1. NbHf3C3N (space group Amm2, No. 38): BEEF-vdW conventional cell volume (Z = 2) 192.3 Å³
2. barium diiodide (BaI2) (space group R3m, No. 160): r2SCAN+rVV10 conventional cell volume (hexagonal axes) 447.6 Å³, number of formula units Z 3, volume per atom 49.73 Å³
3. gray As (space group R-3m): AM05 conventional cell volume (hexagonal axes, 6 atoms) 125.6 Å³, volume per atom 20.93 Å³
4. Cu8PdSc3 (space group P3m1, No. 156): DFT-r2SCAN conventional cell volume 169.2 Å³, number of atoms in the cell 12
5. GaInSe2 (space group R3m, No. 160): PBE+D3(BJ) conventional cell volume (hexagonal axes) 320.5 Å³, number of formula units Z 3
6. Au4La3Si4 (space group Pmmn, No. 59): DFT-r2SCAN conventional cell volume (Z = 2) 479.6 Å³, volume per atom 21.80 Å³
7. ZrScTe4I (space group Pmm2, No. 25): r2SCAN+rVV10 conventional cell volume 238.1 Å³, number of formula units Z 1
8. Pb2Ge3C (space group Cm, No. 8): DFT-PBEsol conventional cell volume (12 atoms) 285.4 Å³
9. barium aluminum oxide (BaAl2O4) (space group C2, No. 5): SCAN+rVV10 (remark: doubtful) conventional cell volume 412.2 Å³, number of formula units Z 4
10. BiSnCs (space group Cmc2_1, No. 36): DFT-r2SCAN conventional cell volume 496.4 Å³, number of formula units Z 4
11. wurtsalt ZnZrN2 (space group P3m1): DFT-PBEsol conventional cell volume 48.26 Å³, number of formula units Z 1
12. Ta2MnSe6 (space group C2/m, No. 12): r2SCAN+rVV10 conventional cell volume 395.1 Å³, number of atoms in the cell 18